DFT results

We ran r²SCAN on the Y-Ge pair (Y_La–Ge_La) in hexagonal lanthanum sesquioxide (space group #164) (remark: the host may rearrange around Ge_La–Y_La(-3)) and found that its metastable (−2/−3) defect level above the top of the valence band is 3.43 eV.

When AuLaLiO6Y (space group #4) (element: Au) is calculated with r2SCAN, harmonic, the single-axis r.m.s. atomic displacement √⟨u²⟩ of Au at T = 298 K (r2SCAN meta-GGA) is 0.059 Å.

When Fe4NiPd3 (space group #139) is calculated with vdW-DF-cx, the N(E) within ~0.2 eV of EF is 0.638 states/eV per atom, the spin polarization ratio near the Fermi energy is -55.40 % and the max. atomic spin moment ms is 2.795 Bohr magnetons.

When V5Zn (space group #65) is calculated with PBEsol, the volume is 13.0 Å³ per atom.

When the (1 0 0) Ag2SnZn2 surface (space group #127) (7.8 Å film) is calculated with r²SCAN (remark: doubtful), the N(E) within ~0.2 eV of EF is 0.322 states/eV per atom.

When AcAs2Cu2Li (space group #164) is calculated with r²SCAN, the closest Cu–As contact distance is 2.49 Å, the closest Li–Cu contact distance is 2.68 Å and the closest Ac–As contact distance is 3.17 Å.

When P2TiW (space group #44) is calculated with r²SCAN, the C11 is 361 GPa, the C12 is 161 GPa, the C13 is 123 GPa, the C22 is 345 GPa, the C23 is 119 GPa and the C33 is 279 GPa.

When GaN4Sc2Y (space group #6) is calculated with SevenNet-0 (machine-learned potential), the GH is 47.78 GPa, the E_VRH is 127.0 GPa, the Poisson's ratio from the Hill-averaged bulk and shear moduli is 0.329, the longitudinal acoustic velocity (polycrystalline average) is 6.471 km/s, the polycrystalline shear wave velocity is 3.266 km/s and the θD from elastic constants is 451.1 K.